| Formula | Space group | System | Method | Electronic heat capacity coefficient γ [mJ/(mol K²)] | measured |
|---|---|---|---|---|---|
| monoclinic V3C2N | C2/m | - | PBEsol+DMFT | 11.634 | - |
| tetragonal Ti4CO | I4_1md | - | PBEsol+DMFT | 6.762 | - |
| Rh2In3 | - | (0001)-oriented slab, about 11 Å thick | PBEsol+DMFT | 6.965 | - |
| orthorhombic NiMn | Pmmn | - | PBEsol+DMFT | 15.166 | NiMn (L1_0, P4/mmm): Sommerfeld coefficient 0.62 mJ/(mol K²) (low-temperature specific heat) |
| orthorhombic PtCo4Ni3 | Pmm2 | - | PBEsol+DMFT | 163.76 | - |
| Co3Pt | I4/mmm | - | PBEsol+DMFT | 58.12 | - |
| tetragonal Mg3TiRh4 | P4/mmm | +1.2% uniaxial strain along [001] | PBEsol+DMFT | 7.800 | - |
| monoclinic Hf2Nb7 | C2/m | - | PBEsol+DMFT | 32.805 | - |
| tetragonal CoSb2 | I4/mcm | - | PBEsol+DMFT | 8.916 | - |
| tetragonal Ti2Sn | I4/mmm | - | PBEsol+DMFT | 9.915 | - |
| Co2Ni3Pt5Cu6 | P1 | - | PBEsol+DMFT | 135.34 | - |
| tetragonal NiAl4 | I4/m | - | PBEsol+DMFT | 5.365 | - |
| Ta2AlCo5 | C222 | -1.2% uniaxial strain along [100] | PBEsol+DMFT | 40.240 | - |
| orthorhombic Ca2Ni4B4ON | Cmmm | - | PBEsol+DMFT | 11.81 | - |
| monoclinic MoZrTiSe6 | Cm | - | PBEsol+DMFT | 18.891 | - |
| CoNi3Pt4 | I4/mmm | - | PBEsol+DMFT | 73.136 | - |
| Mo2Si2C | P63/mmc | - | PBEsol+DMFT | 6.040 | - |
| tetragonal Nb4O5 | P4_2/nmc | - | PBEsol+DMFT | 4.743 | - |
| Ti4IrCo | P4/mmm | - | PBEsol+DMFT | 10.548 | - |
| cubic Nb3Sb | Pm-3n | - | PBEsol+DMFT | 4.040 | Sommerfeld coefficient 4.4 mJ/(mol K²) (A15, heat capacity) |
| tetragonal CoNi2Ga | P4/mmm | - | PBEsol+DMFT | 44.68 | - |
| TiV4W | F-43m | - | PBEsol+DMFT | 35.706 | - |
| trigonal Co3Pt2 | P-3m1 | - | PBEsol+DMFT | 88.40 | - |
| MoMg6 | Fm-3m | - | PBEsol+DMFT | 18.109 | - |